DFT results

According to r2SCAN meta-GGA, Mn3Co5NiGe3 in Imm2 has a crystal density of 8.74 g/cm³, a signed distance to the hull of all other phases (positive above) of -16 meV/atom, a cohesive energy per atom of 4.43 eV atom⁻¹ and a DOS at EF of 0.23 per eV per atom.
According to DFT (PBEsol), LiCuZn in Imma has a magnetic moment of 0.0 Bohr magnetons per atom.
According to r2SCAN+U, HgFeF5 in Immm has a max. atomic moment of 4.06 μB, a net magnetization of 0.00 T and an energy of the lowest non-ferromagnetic order relative to the ferromagnetic state of -62 meV per magnetic atom.
At the DFT (PBEsol) level, RuIrCuAg in P4mm shows a c33 of 254.9 GPa, a c44 of 113.7 GPa, a polarization-averaged intraband plasma energy of 5.040 eV, an in-plane Drude plasma frequency of 5.471 eV, a c-axis Drude plasma frequency of 4.044 eV and a ⟨ρλ⟩ (orientational average) of 9.861 10⁻¹⁶ Ω m².